Calculated properties

Task: estimate the r²SCAN+rVV10 shifted to the HSE06 gap result for GaCl3 (C2/m).
Answer: refractive index at long wavelengths 1.70, electronic permittivity 2.88, refractive index at 589 nm 1.72, birefringence at long wavelengths 0.074, birefringence at 589 nm 0.079 and Abbe number 40

Task: estimate the r²SCAN+rVV10 shifted to the HSE06 gap result for LaPrH2Cl4 (P-6m2).
Answer: refractive index at long wavelengths 1.93, electronic permittivity 3.74, refractive index at 589 nm 1.98, birefringence at long wavelengths 0.139, birefringence at 589 nm 0.155 and Abbe number 31

Q: What does r²SCAN+rVV10 shifted to the HSE06 gap give for SrCeAgSe3 (Cmcm)?
A: The refractive index at long wavelengths is 2.38, the electronic permittivity is 5.66, the refractive index at 589 nm is 2.49, the birefringence at long wavelengths is 0.038, the birefringence at 589 nm is 0.043 and the onset of direct absorption at 1 per μm is 3.54 eV.

Q: What does r²SCAN+rVV10 shifted to the HSE06 gap give for Tl2MgUSe4 (P2/m)?
A: The refractive index at long wavelengths is 2.71, the electronic permittivity is 7.33, the refractive index at 589 nm is 3.03, the birefringence at long wavelengths is 0.140, the birefringence at 589 nm is 0.169 and the onset of direct absorption at 1 per μm is 2.15 eV.

Task: estimate the r²SCAN+U shifted to the HSE06 gap result for RbCrMo2O8 (P-3).
Answer: refractive index at long wavelengths 1.90, electronic permittivity 3.61, refractive index at 589 nm 1.95, birefringence at long wavelengths 0.002, birefringence at 589 nm 0.004 and Abbe number 27

Task: estimate the r²SCAN+rVV10 shifted to the HSE06 gap result for C12H17N3O2 (P-1).
Answer: refractive index at long wavelengths 1.75, electronic permittivity 3.06, refractive index at 589 nm 1.82, birefringence at long wavelengths 0.506, birefringence at 589 nm 0.618 and Abbe number 14

Q: What does r²SCAN shifted to the HSE06 gap give for Cs4RbPu3O12 (I4/mmm)?
A: The refractive index at long wavelengths is 2.18, the electronic permittivity is 4.74, the refractive index at 589 nm is 2.57, the birefringence at long wavelengths is 0.133, the birefringence at 589 nm is 0.599 and the onset of direct absorption at 1 per μm is 2.21 eV.

Task: estimate the r²SCAN+rVV10 shifted to the HSE06 gap result for GdI3 (R-3).
Answer: refractive index at long wavelengths 2.02, electronic permittivity 4.09, refractive index at 589 nm 2.09, birefringence at long wavelengths 0.025, birefringence at 589 nm 0.032 and Abbe number 21

Q: What does r²SCAN shifted to the HSE06 gap give for calcium bromapatite (Ca5(PO4)3Br)?
A: The refractive index at long wavelengths is 1.72, the electronic permittivity is 2.95, the refractive index at 589 nm is 1.74, the birefringence at long wavelengths is 0.015, the birefringence at 589 nm is 0.016 and the Abbe number is 59.
Experiment gives it a refractive index of 1.694 (apatite, at 589 nm, along c).

Q: What does r²SCAN shifted to the HSE06 gap + spin-orbit coupling give for Rb4PoSe (P4/mmm)?
A: The refractive index at long wavelengths is 1.93, the electronic permittivity is 3.71, the refractive index at 589 nm is 2.15, the birefringence at long wavelengths is 0.015, the birefringence at 589 nm is 0.117 and the onset of direct absorption at 1 per μm is 2.05 eV.

Q: What does r²SCAN+U shifted to the HSE06 gap give for NaLiCe2Br8 (P2/m)?
A: The refractive index at long wavelengths is 1.71, the electronic permittivity is 2.93, the refractive index at 589 nm is 1.74, the birefringence at long wavelengths is 0.064, the birefringence at 589 nm is 0.069 and the Abbe number is 43.

Task: estimate the r²SCAN+rVV10 shifted to the HSE06 gap result for C12H9Cl3N2Sn (P-1).
Answer: refractive index at long wavelengths 1.95, electronic permittivity 3.80, refractive index at 589 nm 2.16, birefringence at long wavelengths 0.647, birefringence at 589 nm 1.049 and onset of direct absorption at 1 per μm 2.56 eV

Task: estimate the r²SCAN shifted to the HSE06 gap result for YBi7Ti6O24 (P1).
Answer: refractive index at long wavelengths 2.34, electronic permittivity 5.46, refractive index at 589 nm 2.42, birefringence at long wavelengths 0.049, birefringence at 589 nm 0.058 and Abbe number 23

Task: estimate the r²SCAN shifted to the HSE06 gap result for NaTl(BH4)2 (R-3m).
Answer: refractive index at long wavelengths 1.77, electronic permittivity 3.13, refractive index at 589 nm 1.81, birefringence at long wavelengths 0.008, birefringence at 589 nm 0.010 and Abbe number 30

Q: What does r²SCAN shifted to the HSE06 gap give for Na2CaGe (Pmmn)?
A: The refractive index at long wavelengths is 4.12, the electronic permittivity is 17.0, the refractive index at 589 nm is 3.15, the birefringence at long wavelengths is 0.155, the birefringence at 589 nm is 1.182 and the onset of direct absorption at 1 per μm is 0.49 eV.

Task: estimate the r²SCAN+U shifted to the HSE06 gap result for Na5CoO4 (Pbca).
Answer: refractive index at long wavelengths 1.71, electronic permittivity 2.91, refractive index at 589 nm 1.76, birefringence at long wavelengths 0.013, birefringence at 589 nm 0.008 and Abbe number 15

Task: estimate the r²SCAN+rVV10 shifted to the HSE06 gap result for C2H14N6O6P2Zn (Fdd2).
Answer: refractive index at long wavelengths 1.56, electronic permittivity 2.43, refractive index at 589 nm 1.57, birefringence at long wavelengths 0.014, birefringence at 589 nm 0.014 and Abbe number 56

Q: What does r²SCAN shifted to the HSE06 gap give for Ra(OH)Br (Pnma)?
A: The refractive index at long wavelengths is 1.75, the electronic permittivity is 3.07, the refractive index at 589 nm is 1.78, the birefringence at long wavelengths is 0.029, the birefringence at 589 nm is 0.033 and the Abbe number is 41.

Q: What does r²SCAN shifted to the HSE06 gap + spin-orbit coupling give for AuGaI4 (I-4)?
A: The refractive index at long wavelengths is 2.28, the electronic permittivity is 5.18, the refractive index at 589 nm is 2.44, the birefringence at long wavelengths is 0.005, the birefringence at 589 nm is 0.024 and the onset of direct absorption at 1 per μm is 2.62 eV.

Q: What does r²SCAN+rVV10 shifted to the HSE06 gap give for Sr2ZnBiAs (P21/m)?
A: The refractive index at long wavelengths is 3.32, the electronic permittivity is 11.0, the refractive index at 589 nm is 3.99, the birefringence at long wavelengths is 0.827, the birefringence at 589 nm is 0.403 and the onset of direct absorption at 1 per μm is 0.77 eV.

Task: estimate the r²SCAN shifted to the HSE06 gap result for Y4C3 (I-43d).
Answer: refractive index at long wavelengths 3.53, electronic permittivity 12.5, refractive index at 589 nm 4.27, onset of direct absorption at 1 per μm 1.15 eV, calculated onset above band gap 0.01 eV and onset of direct absorption at 10 per μm 1.89 eV

Q: What does r²SCAN shifted to the HSE06 gap give for Ba4GaIr2O10 (Cmc21)?
A: The refractive index at long wavelengths is 2.62, the electronic permittivity is 6.87, the refractive index at 589 nm is 1.90, the birefringence at long wavelengths is 0.372, the birefringence at 589 nm is 0.660 and the onset of direct absorption at 1 per μm is 1.27 eV.

Q: What does r²SCAN shifted to the HSE06 gap give for Li2Cu2ZrS4 (C2/m)?
A: The refractive index at long wavelengths is 2.80, the electronic permittivity is 7.82, the refractive index at 589 nm is 3.18, the birefringence at long wavelengths is 0.370, the birefringence at 589 nm is 0.772 and the onset of direct absorption at 1 per μm is 1.46 eV.

Q: What does r²SCAN+rVV10 shifted to the HSE06 gap give for Ag2HgGeTe2Se2 (C2)?
A: The refractive index at long wavelengths is 3.38, the electronic permittivity is 11.4, the refractive index at 589 nm is 3.28, the birefringence at long wavelengths is 0.154, the birefringence at 589 nm is 0.359 and the onset of direct absorption at 1 per μm is 0.63 eV.

Q: What does r²SCAN+rVV10 shifted to the HSE06 gap give for Tl3La2BiSe6 (C2/m)?
A: The refractive index at long wavelengths is 3.01, the electronic permittivity is 9.07, the refractive index at 589 nm is 3.57, the birefringence at long wavelengths is 0.025, the birefringence at 589 nm is 0.121 and the onset of direct absorption at 1 per μm is 2.30 eV.

Task: estimate the r²SCAN shifted to the HSE06 gap result for RbCaP3O9 (P-6c2).
Answer: refractive index at long wavelengths 1.52, electronic permittivity 2.32, refractive index at 589 nm 1.53, birefringence at long wavelengths 0.025, birefringence at 589 nm 0.026 and Abbe number 82

Q: What does r²SCAN shifted to the HSE06 gap give for YAc(BO3)2 (C2/c)?
A: The refractive index at long wavelengths is 1.79, the electronic permittivity is 3.20, the refractive index at 589 nm is 1.81, the birefringence at long wavelengths is 0.075, the birefringence at 589 nm is 0.079 and the Abbe number is 62.

Q: What does r²SCAN+U+rVV10 shifted to the HSE06 gap give for Tl2Fe2Br7 (Cm)?
A: The refractive index at long wavelengths is 1.96, the electronic permittivity is 3.85, the refractive index at 589 nm is 2.08, the birefringence at long wavelengths is 0.021, the birefringence at 589 nm is 0.022 and the onset of direct absorption at 1 per μm is 2.53 eV.

Q: What does r²SCAN shifted to the HSE06 gap + spin-orbit coupling give for Ag2BiAlSe4 (Pmn21)?
A: The refractive index at long wavelengths is 2.95, the electronic permittivity is 8.68, the refractive index at 589 nm is 3.32, the birefringence at long wavelengths is 0.585, the birefringence at 589 nm is 0.428 and the onset of direct absorption at 1 per μm is 1.55 eV.

Q: What does r²SCAN+rVV10 shifted to the HSE06 gap give for C8H8HgN4S2 (Fdd2)?
A: The refractive index at long wavelengths is 1.86, the electronic permittivity is 3.47, the refractive index at 589 nm is 1.91, the birefringence at long wavelengths is 0.131, the birefringence at 589 nm is 0.135 and the Abbe number is 23.

Task: estimate the r²SCAN+rVV10 shifted to the HSE06 gap result for NaOsBr6 (C2/c).
Answer: refractive index at long wavelengths 2.63, electronic permittivity 6.93, refractive index at 589 nm 2.50, birefringence at long wavelengths 0.262, birefringence at 589 nm 0.091 and onset of direct absorption at 1 per μm 1.52 eV

Task: estimate the r²SCAN+rVV10 shifted to the HSE06 gap result for Cs6SnCl8 (R-3).
Answer: refractive index at long wavelengths 1.71, electronic permittivity 2.92, refractive index at 589 nm 1.75, birefringence at long wavelengths 0.003, birefringence at 589 nm 0.003 and Abbe number 27